Simulation summary

We ran HSE06 on the (130) face of monoclinic Ba₂F₈Nb [#8] (F termination above F, from the bulk band edges) and found that its surface electron affinity is 3.15 eV.

When rhombohedral Al₄CdP₄Se [#160] is calculated with r2SCAN, the electron Frohlich coupling is 0.398, the electron polaron binding is 18 meV, the electron polaron mass is 0.38 m_e, the hole Frohlich coupling is 0.679, the hole polaron binding is 32 meV and the hole polaron mass is 1.4 m_e.

When trigonal Cr₈Ta₃V [#156] is calculated with r2SCAN, the electrons per atom (filled shells, Ta 5d) is 3.9, the band centre from the Fermi level (filled shells, Ta 5d) is -2.48 eV, the electrons per atom (filled shells, V 3d) is 3.8, the band centre from the Fermi level (filled shells, V 3d) is -1.82 eV, the electrons per atom (filled shells, Cr 3d) is 5.2 and the band centre from the Fermi level (filled shells, Cr 3d) is -2.15 eV.

When cubic BaLaPd₄ [#216] is calculated with r2SCAN, the reflectance (450 nm) is 47 %, the reflectance (550 nm) is 54 %, the reflectance (633 nm) is 48 % and the reflectance (650 nm) is 49 %.

We ran r2SCAN+rVV10 on monoclinic C₇H₆N₂O₃ [#14] and found that its energy above hull is 489 meV/atom, its cohesive energy is 4.87 eV/atom and its density is 1.59 g/cm³.

When monoclinic Na₂BeO₂ (sodium beryllate) [#14] is calculated with r2SCAN, the energy above hull is 0.0 meV/atom, the cohesive energy is 4.40 eV/atom and the density is 2.48 g/cm³.

We ran r2SCAN+rVV10 on Cs2CdHfS4 [Fddd] and found that its electron mass (along a) is 0.36 m_e, its electron mass (along b) is 0.42 m_e and its electron mass (along c) is 0.56 m_e.

We ran r2SCAN on orthorhombic RbAsO₂ (rubidium metaarsenite) [#57] and found that its mean Bader basin volume (Rb) is 25.1 Å³, its mean Bader basin volume (As) is 21.0 Å³ and its mean Bader basin volume (O) is 16.8 Å³.

We ran r2SCAN+SOC on orthorhombic CoNi₅Pt₆ [#65] and found that its orbital moments (spins along b, Co) is 0.070 μB.

When hexagonal CFO₃Tl₃ [#176] is calculated with r2SCAN shifted to the HSE06 gap, the refractive index at 589 nm (across c) is 2.19 and the refractive index at 589 nm (along c) is 2.02.

We ran r2SCAN on AgAlCr4Se8 [F-43m] and found that its elastic constant (C11) is 107 GPa, its elastic constant (C12) is 60.0 GPa and its elastic constant (C44) is 36.7 GPa.

We ran r2SCAN+U on Ca2CrNbO6 [P21/c] and found that its energy above hull is 0.0 meV/atom and its density is 4.65 g/cm³.

We ran r2SCAN on hexagonal CrMgN₂ [#194] and found that its energy above hull is 54 meV/atom, its cohesive energy is 4.51 eV/atom and its density is 5.00 g/cm³.

We ran r2SCAN on tetragonal Cu₄TaZn₅ [#123] and found that its unscreened plasma energy of free electrons is 6.61 eV, its least unscreened plasma energy over polarisations is 4.85 eV, its lowest plasmon is 15.19 eV, its plasmonic quality −ε1/ε2 at 633 nm is 1.1, its sunlight absorbed by an opaque piece is 28 % and its daylight through a 10 nm film is 38 %.

When monoclinic C₆H₄Cl₂N₂NiO [#13] is calculated with r2SCAN+rVV10, the quadrupole coupling size (O) is 12.2 MHz, the highest NQR line (O) is 3.58 MHz, the field gradient Vzz (N) is 9.86 ×10²¹ V/m², the field gradient's asymmetry (N) is 0.63, the quadrupole coupling size (N) is 4.87 MHz and the highest NQR line (N) is 4.42 MHz.

When NiAl(111) on top of ScAl₃C₃(0001) is calculated with r2SCAN+rVV10 (remark: this method failed a lab check: work of separation), the work of separation is 2.72 J/m².